Computed values

cotunnite HfO2 (space group Pnma) by r2SCAN → mean linear thermal expansion (100 K) 4.1 ppm/K, mean linear thermal expansion (200 K) 6.9 ppm/K, mean linear thermal expansion (300 K) 8.4 ppm/K, mean linear thermal expansion (400 K) 9.1 ppm/K, mean linear thermal expansion (500 K) 9.5 ppm/K, mean linear thermal expansion (700 K) 9.9 ppm/K [experiment: HfO2 (monoclinic, P21/c): linear thermal expansion coefficient = 6.3 10⁻⁶/K (298 to 1773 K)]
Tm2In (space group P63/mmc) by r2SCAN → mean Bader charge (Tm) 1.08 e, mean Bader charge (In) -2.16 e
rock-salt InN by HSE06 (remark: doubtful) → computed band gap 1.02 eV [experiment: InN (wurtzite, P63mc): band gap = 0.7 eV (298 K, approximate)]
SrAu2ZnGa2 (space group P-3m1) by r2SCAN → field gradient Vzz (Sr) -1.91 ×10²¹ V/m², field gradient's asymmetry (Sr) 0.00, quadrupole coupling size (Sr) 14.1 MHz, highest NQR line (Sr) 2.35 MHz, field gradient Vzz (Zn) 2.32 ×10²¹ V/m², field gradient's asymmetry (Zn) 0.00